r²SCAN+U run on CuNi4O5 in C2/m finished: theoretical density = 6.78 g cm⁻³, E_hull (compound itself excluded from the hull) = 15 meV atom⁻¹
r²SCAN+U run on CsK2Mn3(P2O7)2Cl in P2/c finished: net spin moment = 0.0 Bohr magnetons per atom
PBEsol-1/2 run on thio-LISICON Li4GeS4, at the r²SCAN equilibrium geometry finished: calculated smallest valence-to-conduction band separation at the same k-point = 3.58 eV; vs experiment: band gap = 4.13 eV (orthorhombic)
r²SCAN+U shifted to the HSE06 gap run on AsMnO5Zn in Pnma finished: RI (long-wavelength limit) = 1.89, high-frequency dielectric constant ε_∞ = 3.58, n(589 nm) = 1.95, long-wavelength birefringence = 0.163, birefringence at 589 nm = 0.194, ν_d = 17
r2SCAN meta-GGA run on chalcopyrite zinc silicon arsenide in I-42d finished: bulk elastic modulus = 77 GPa
r2SCAN meta-GGA run on Au2Ti3W in P4/mmm finished: theoretical density = 11.94 g cm⁻³, mean nearest-neighbour distance = 2.763 Å, unit cell dimension a = 3.149 Å, c = 10.12 Å, avg. NN distance at the Au site (14 neighbors) = 3.019 Å
PET-OMat-S (machine-learned potential) run on Cu2MoNi in P4mm finished: lowest optical phonon frequency at Γ (imaginary shown as negative) = 130.0 1/cm
HSE06 hybrid DFT run on Ag2Al2Mg in C2/m, under biaxial strain of +2.4% in the (001) plane finished: lowest optical phonon frequency at Γ (imaginary shown as negative) = 66.10 1/cm